crystal & symmetry & theory & result \\
\hline
Li2Be2PAs & P-6m2 & r2SCAN meta-GGA & unit cell volume 88.71 Å³; number of atoms in the cell 6 \\
CdS & R3m, No. 160 & r2SCAN+rVV10 & unit cell volume (hexagonal axes, Z = 9) 450.7 Å³ \\